Computed values

At the r2SCAN meta-GGA level, rhombohedral Tl₆ZnCs₆Ge₆ (space group R-3m) shows a shear modulus of 4 GPa and a Young's modulus of 11 GPa.

According to r2SCAN+U, cubic perovskite lanthanum manganite has an interband ε2 (0.5 eV) of 2.4, an interband ε2 (0.75 eV) of 2.6, an interband ε2 (1 eV) of 3.1, an interband ε2 (1.25 eV) of 4.1, an interband ε2 (1.5 eV) of 3.9 and an interband ε2 (2 eV) of 3.0.

At the PET-OMat-S (machine-learned potential) level, AgRuRh2Co2 (space group Pmm2) (1 + 1 superlattice) shows a shear modulus (Hill average) of 82.54 GPa, a Young's modulus (Hill average) of 206.6 GPa, a highest zone-centre vibration of the computed cell of 222.5 cm⁻¹, a Poisson's ratio (Hill average) of 0.252, a longitudinal speed of sound in a polycrystal of 4.819 km/s and a transverse speed of sound in a polycrystal of 2.777 km/s.

According to r2SCAN meta-GGA, Ti4Nb3Bi (space group P4/mmm) (remark: The state that began with all its spins parallel has lost its moments, and lies 31 meV per spin above this order in r2SCAN, which is far less than parallel spins do in the model. So its spins don't follow the model, and none of these values can be relied on) has a mean spins with what they induce (Ti) of 1.2 μB.